MgCu₂Ga₃ (P4mm) | DFT (r2SCAN) | unit cell volume 95.34 Å³ | number of formula units Z 1
GaAl2PBi2 (Imm2) | DFT (LDA) | unit cell volume (Z = 2) 321.2 Å³ | volume per atom 26.77 Å³
byströmite (magnesium antimonate) | r2SCAN+rVV10 | unit cell volume (Z = 2) 200.3 Å³ | volume per atom 11.13 Å³
PtPdGe₂ (Pmn2₁) | DFT (LDA) | unit cell volume (Z = 2) 126.4 Å³
LuPtCu4 (F-43m) | DFT (PBE) | unit cell volume 347.7 Å³ | number of atoms in the cell 24
L10 NiFe (P4/mmm) | DFT (r2SCAN) | unit cell volume (2 atoms) 22.32 Å³
FeNi₂Sb (Fm3̄m) | PET-OMat-S (machine-learned potential) (remark: not the ground state) | unit cell volume 216.2 Å³ | number of atoms in the cell 16
PtRh₃Ni₂Al₆ (I4mm) | DFT (r2SCAN) | unit cell volume 310.5 Å³ | number of atoms in the cell 24 | volume per atom 12.94 Å³
Cs2PdBr4 (I4/mmm) | SCAN | unit cell volume 592.3 Å³ | number of atoms in the cell 14
BaLu₂O₃ (P3̄m1) | HSEsol+SOC | unit cell volume 89.74 Å³ | number of atoms in the cell 6
Pb₄SbAsBr₂ (I4̄m2) | DFT (PBEsol) | unit cell volume 499.1 Å³ | number of formula units Z 2 | volume per atom 31.19 Å³
hexagonal zinc monoselenide | DFT (PBE) | unit cell volume 95.28 Å³ | number of atoms in the cell 4
NaLaZr2O6 (C2/c) | DFT (r2SCAN) | unit cell volume (Z = 4) 679.2 Å³
Ti₃Mo₂Cu (P4/mmm) | TPSS | unit cell volume (6 atoms) 91.06 Å³ | volume per atom 15.18 Å³
Fe₃CoPd₈ (P2/m) | DFT (LDA) | unit cell volume 159.1 Å³ | number of formula units Z 1
NdCuSn₃ (I4mm) | hybrid DFT (HSE06) (remark: not the ground state) | unit cell volume 248.0 Å³ | number of atoms in the cell 10